Simulation summary

Crystal, Space group, System, Method, Remark, Result
Mg₃Ni₂Pd, No. 123, -, r2SCAN meta-GGA, -, second-order elastic constant C11 130 GPa; second-order elastic constant C12 83.0 GPa; second-order elastic constant C13 82.2 GPa; second-order elastic constant C33 133 GPa; second-order elastic constant C44 73.5 GPa; second-order elastic constant C66 74.3 GPa
Y₃InO, No. 221, "point defect Cd_In, 1 of 8 replaced", WC, doubtful: it includes the strain energy of another functional's geometry, energy of substitution 0.36 eV
ordered Sr₀.₅Ca₀.₅Bi₂, No. 6, -, r2SCAN+rVV10, -, N(EF) with SOC 0.27 per eV per atom
InW₃O₉, No. 183, -, r2SCAN+U, -, unscreened free-carrier plasma energy ħω_p 3.41 eV; unscreened plasma energy (minimum over polarisation directions) 2.62 eV; lowest volume plasmon energy Ep 1.71 eV; interband transition threshold 2.26 eV; optical transparency window width ΔE above the plasmon 0.54 eV; absorptance averaged over the solar spectrum in the opaque limit 66 %